1. monoclinic CuFe<sub>2</sub>GeC<sub>2</sub>O<sub>4</sub>F<sub>12</sub> (space group C2/c): r2SCAN+rVV10, by a search for non-collinear orders total magnetic moment allowing for noncollinear order 4.09 μB per formula unit